First-principles data

## Pt3 Si1 (C2/m)
r²SCAN results
rms displacement along one axis at 0 K (Pt): 0.030 Å
rms displacement along one axis at 0 K (Si): 0.048 Å